We ran PBEsol+DMFT on a (010)-oriented surface of VNbHf2N4 [Cm] (thickness t = 4.7 Å) and found that its electronic heat capacity coefficient γ is 16.848 mJ/(mol K²).